Simulation summary

r²SCAN with spin–orbit coupling gives electrons in SrZnF4 [I41/a] a Seebeck coefficient at 900 K (doping 1e+18 per cm³) of -562 μV/K, a Seebeck coefficient at 900 K (doping 1e+19 per cm³) of -365 μV/K and a Seebeck coefficient at 900 K (doping 1e+20 per cm³) of -179 μV/K.
r²SCAN with spin–orbit coupling predicts that hole transport in melilite-type Ca₂ZnGe₂O₇ has a Seebeck coefficient at 900 K (doping 1e+18 per cm³) of 824 μV/K, a Seebeck coefficient at 900 K (doping 1e+19 per cm³) of 625 μV/K, a Seebeck coefficient at 900 K (doping 1e+20 per cm³) of 427 μV/K and a Seebeck coefficient at 900 K (doping 1e+21 per cm³) of 228 μV/K.
r²SCAN with spin–orbit coupling gives hole transport in Cd₃TeO₆ [R3̄, No. 148] (remark: The undoped crystal's own electrons and holes change the coefficient by 10 μV/K or more up to 10¹⁸ per cm³ at 900 K, and the second set's often at heavier doping and lower temperature too. Those values hang on the gap, and on giving electrons and holes the same relaxation time. r2SCAN usually makes a gap too narrow. HSE06 gives these bands a gap of 2.44 eV) a Seebeck coefficient at 900 K (doping 1e+18 per cm³) of 816 μV/K, a Seebeck coefficient at 900 K (doping 1e+19 per cm³) of 660 μV/K, a Seebeck coefficient at 900 K (doping 1e+20 per cm³) of 462 μV/K and a Seebeck coefficient at 900 K (doping 1e+21 per cm³) of 264 μV/K.
HSE06 with spin–orbit coupling gives hole transport in LiAlMo₂O₈ [P1̄, No. 2] (remark: The holes are so heavy that they may hop rather than move in bands, which the calculation assumes) a Seebeck coefficient at 900 K (doping 1e+18 per cm³) of 882 μV/K, a Seebeck coefficient at 900 K (doping 1e+19 per cm³) of 683 μV/K, a Seebeck coefficient at 900 K (doping 1e+20 per cm³) of 485 μV/K and a Seebeck coefficient at 900 K (doping 1e+21 per cm³) of 286 μV/K.
r²SCAN with spin–orbit coupling gives holes in BiOS [I4/mmm] (remark: The undoped crystal's own electrons and holes change the coefficient by 10 μV/K or more up to 10¹⁹ per cm³ at 600 K and up to 10²⁰ at 900 K, and the second set's often at heavier doping and lower temperature too. Those values hang on the gap, and on giving electrons and holes the same relaxation time. r2SCAN usually makes a gap too narrow. HSE06 gives these bands a gap of 0.92 eV) a Seebeck coefficient at 900 K (doping 1e+18 per cm³) of 0 μV/K, a Seebeck coefficient at 900 K (doping 1e+19 per cm³) of 183 μV/K, a Seebeck coefficient at 900 K (doping 1e+20 per cm³) of 362 μV/K and a Seebeck coefficient at 900 K (doping 1e+21 per cm³) of 180 μV/K.
HSE06 with spin–orbit coupling predicts that hole transport in CdI2-type ZrTe₂ has a Seebeck coefficient at 900 K (doping 1e+18 per cm³) of -35 μV/K, a Seebeck coefficient at 900 K (doping 1e+19 per cm³) of -35 μV/K, a Seebeck coefficient at 900 K (doping 1e+20 per cm³) of -30 μV/K and a Seebeck coefficient at 900 K (doping 1e+21 per cm³) of 28 μV/K.
r²SCAN with spin–orbit coupling predicts that holes in SmBi2O4I [P4/mmm] has a Seebeck coefficient at 900 K (doping 1e+18 per cm³) of 730 μV/K, a Seebeck coefficient at 900 K (doping 1e+19 per cm³) of 535 μV/K, a Seebeck coefficient at 900 K (doping 1e+20 per cm³) of 338 μV/K and a Seebeck coefficient at 900 K (doping 1e+21 per cm³) of 151 μV/K.
r²SCAN with spin–orbit coupling gives hole transport in YAgSeS [P2₁, No. 4] a Seebeck coefficient at 900 K (doping 1e+18 per cm³) of 588 μV/K, a Seebeck coefficient at 900 K (doping 1e+19 per cm³) of 392 μV/K, a Seebeck coefficient at 900 K (doping 1e+20 per cm³) of 210 μV/K and a Seebeck coefficient at 900 K (doping 1e+21 per cm³) of 116 μV/K.
r²SCAN with spin–orbit coupling predicts that hole transport in BiScS₃ [P2₁/m, No. 11] (remark: The undoped crystal's own electrons and holes change the coefficient by 10 μV/K or more up to 10¹⁸ per cm³ at 900 K, and the second set's often at heavier doping and lower temperature too. Those values hang on the gap, and on giving electrons and holes the same relaxation time. r2SCAN usually makes a gap too narrow. HSE06 gives these bands a gap of 1.39 eV) has a Seebeck coefficient at 900 K (doping 1e+18 per cm³) of 567 μV/K, a Seebeck coefficient at 900 K (doping 1e+19 per cm³) of 448 μV/K, a Seebeck coefficient at 900 K (doping 1e+20 per cm³) of 253 μV/K and a Seebeck coefficient at 900 K (doping 1e+21 per cm³) of 84 μV/K.
HSE06 with spin–orbit coupling predicts that holes in smithsonite (ZnCO3) [R-3c] has a Seebeck coefficient at 900 K (doping 1e+18 per cm³) of 843 μV/K, a Seebeck coefficient at 900 K (doping 1e+19 per cm³) of 645 μV/K, a Seebeck coefficient at 900 K (doping 1e+20 per cm³) of 447 μV/K and a Seebeck coefficient at 900 K (doping 1e+21 per cm³) of 250 μV/K.
r²SCAN with spin–orbit coupling predicts that CB electrons in SbAsS₃ [Pnma, No. 62] has a Seebeck coefficient at 900 K (doping 1e+18 per cm³) of -694 μV/K, a Seebeck coefficient at 900 K (doping 1e+19 per cm³) of -496 μV/K, a Seebeck coefficient at 900 K (doping 1e+20 per cm³) of -303 μV/K and a Seebeck coefficient at 900 K (doping 1e+21 per cm³) of -131 μV/K.
r²SCAN with spin–orbit coupling gives hole transport in Ba₂CaIn₂As₄ [C2/m, No. 12] (remark: The undoped crystal's own electrons and holes change the coefficient by 10 μV/K or more up to 10¹⁹ per cm³ at 600 K and up to 10¹⁹ at 900 K, and the second set's often at heavier doping and lower temperature too. Those values, of which some even have their sign reversed, hang on the gap, and on giving electrons and holes the same relaxation time. r2SCAN usually makes a gap too narrow. HSE06 gives these bands a gap of 0.76 eV) a Seebeck coefficient at 900 K (doping 1e+18 per cm³) of -90 μV/K, a Seebeck coefficient at 900 K (doping 1e+19 per cm³) of 159 μV/K, a Seebeck coefficient at 900 K (doping 1e+20 per cm³) of 294 μV/K and a Seebeck coefficient at 900 K (doping 1e+21 per cm³) of 115 μV/K.
HSE06 with spin–orbit coupling gives holes in K2CuVSe4 [Fddd] a Seebeck coefficient at 900 K (doping 1e+18 per cm³) of 754 μV/K, a Seebeck coefficient at 900 K (doping 1e+19 per cm³) of 556 μV/K, a Seebeck coefficient at 900 K (doping 1e+20 per cm³) of 358 μV/K and a Seebeck coefficient at 900 K (doping 1e+21 per cm³) of 172 μV/K.
HSE06 with spin–orbit coupling predicts that hole transport in Zr₃Ni₃Sb₄ [I4̄3d, No. 220] has a Seebeck coefficient at 900 K (doping 1e+18 per cm³) of -138 μV/K, a Seebeck coefficient at 900 K (doping 1e+19 per cm³) of 83 μV/K, a Seebeck coefficient at 900 K (doping 1e+20 per cm³) of 346 μV/K and a Seebeck coefficient at 900 K (doping 1e+21 per cm³) of 168 μV/K.
r²SCAN with spin–orbit coupling predicts that CB electrons in Li₅ReN₄ [Pmmn, No. 59] has a Seebeck coefficient at 900 K (doping 1e+18 per cm³) of -756 μV/K, a Seebeck coefficient at 900 K (doping 1e+19 per cm³) of -557 μV/K, a Seebeck coefficient at 900 K (doping 1e+20 per cm³) of -361 μV/K and a Seebeck coefficient at 900 K (doping 1e+21 per cm³) of -179 μV/K.
HSE06 with spin–orbit coupling gives CB electrons in Sr₂AgCuO₄ [P4/mmm, No. 123] a Seebeck coefficient at 900 K (doping 1e+18 per cm³) of 38 μV/K, a Seebeck coefficient at 900 K (doping 1e+19 per cm³) of 38 μV/K, a Seebeck coefficient at 900 K (doping 1e+20 per cm³) of 37 μV/K and a Seebeck coefficient at 900 K (doping 1e+21 per cm³) of 14 μV/K.
r²SCAN with spin–orbit coupling predicts that hole transport in Ba₅As₂OS [Cmc2₁, No. 36] (remark: The undoped crystal's own electrons and holes change the coefficient by 10 μV/K or more up to 10¹⁸ per cm³ at 900 K, and the second set's often at heavier doping and lower temperature too. Those values hang on the gap, and on giving electrons and holes the same relaxation time. r2SCAN usually makes a gap too narrow. HSE06 gives these bands a gap of 1.12 eV) has a Seebeck coefficient at 900 K (doping 1e+18 per cm³) of 372 μV/K, a Seebeck coefficient at 900 K (doping 1e+19 per cm³) of 376 μV/K, a Seebeck coefficient at 900 K (doping 1e+20 per cm³) of 193 μV/K and a Seebeck coefficient at 900 K (doping 1e+21 per cm³) of 73 μV/K.
HSE06 with spin–orbit coupling gives CB electrons in TlAs₂O₆ [P3̄1m, No. 162] a Seebeck coefficient at 900 K (doping 1e+18 per cm³) of -485 μV/K, a Seebeck coefficient at 900 K (doping 1e+19 per cm³) of -291 μV/K and a Seebeck coefficient at 900 K (doping 1e+20 per cm³) of -121 μV/K.
r²SCAN with spin–orbit coupling predicts that electrons in WMo2Te4Se2 [P3m1] (remark: The undoped crystal's own electrons and holes change the coefficient by 10 μV/K or more up to 10¹⁸ per cm³ at 600 K and up to 10¹⁹ at 900 K, and the second set's often at heavier doping and lower temperature too. Those values hang on the gap, and on giving electrons and holes the same relaxation time. r2SCAN usually makes a gap too narrow. HSE06 gives these bands a gap of 0.71 eV) has a Seebeck coefficient at 900 K (doping 1e+18 per cm³) of -220 μV/K, a Seebeck coefficient at 900 K (doping 1e+19 per cm³) of -279 μV/K and a Seebeck coefficient at 900 K (doping 1e+20 per cm³) of -178 μV/K.
r²SCAN with spin–orbit coupling predicts that hole transport in LaYS₂F₂ [P4mm, No. 99] has a Seebeck coefficient at 900 K (doping 1e+18 per cm³) of 776 μV/K, a Seebeck coefficient at 900 K (doping 1e+19 per cm³) of 578 μV/K, a Seebeck coefficient at 900 K (doping 1e+20 per cm³) of 382 μV/K and a Seebeck coefficient at 900 K (doping 1e+21 per cm³) of 196 μV/K.
HSE06 with spin–orbit coupling gives hole transport in TiSn₄O₁₀ [P1̄, No. 2] a Seebeck coefficient at 900 K (doping 1e+18 per cm³) of 696 μV/K, a Seebeck coefficient at 900 K (doping 1e+19 per cm³) of 498 μV/K, a Seebeck coefficient at 900 K (doping 1e+20 per cm³) of 302 μV/K and a Seebeck coefficient at 900 K (doping 1e+21 per cm³) of 127 μV/K.
DFT-HSE06 gives holes in Er(OH)2Cl [P21/m] a Seebeck coefficient at 900 K (doping 1e+18 per cm³) of 758 μV/K, a Seebeck coefficient at 900 K (doping 1e+19 per cm³) of 560 μV/K, a Seebeck coefficient at 900 K (doping 1e+20 per cm³) of 363 μV/K and a Seebeck coefficient at 900 K (doping 1e+21 per cm³) of 183 μV/K.
r²SCAN with spin–orbit coupling predicts that hole transport in Li₂Ti₆O₁₃ [C2/m, No. 12] (remark: The holes are so heavy that they may hop rather than move in bands, which the calculation assumes) has a Seebeck coefficient at 900 K (doping 1e+18 per cm³) of 870 μV/K, a Seebeck coefficient at 900 K (doping 1e+19 per cm³) of 672 μV/K, a Seebeck coefficient at 900 K (doping 1e+20 per cm³) of 474 μV/K and a Seebeck coefficient at 900 K (doping 1e+21 per cm³) of 276 μV/K.
HSE06 with spin–orbit coupling gives CB electrons in Cs₃IO₅ [Cmcm, No. 63] a Seebeck coefficient at 900 K (doping 1e+18 per cm³) of -566 μV/K, a Seebeck coefficient at 900 K (doping 1e+19 per cm³) of -368 μV/K, a Seebeck coefficient at 900 K (doping 1e+20 per cm³) of -184 μV/K and a Seebeck coefficient at 900 K (doping 1e+21 per cm³) of -61 μV/K.